Simulation summary

| Crystal | Symmetry | Theory | ΔHf [eV/atom] |
|---|---|---|---|
| In4Se3S | P63mc, #186 | r²SCAN+rVV10 | -0.66 |